Calculated properties

At the r²SCAN+rVV10 level, La<sub>3</sub>As<sub>2</sub>P (Immm, orthorhombic) shows an energy above hull of 3 meV/atom, a cohesive energy of 5.55 eV/atom, a states at Fermi level of 0.02 per eV per atom, an unenhanced Sommerfeld coefficient of 0.30 mJ/(mol K²) and a density of 5.73 g/cm³.

According to DFT-r2SCAN, In<sub>5</sub>MgCa<sub>4</sub> (P4/mmm, tetragonal) has an energy above hull of 46 meV/atom, a cohesive energy of 2.70 eV/atom, a states at Fermi level of 0.42 per eV per atom, an unenhanced Sommerfeld coefficient of 9.8 mJ/(mol K²) and a density of 4.66 g/cm³.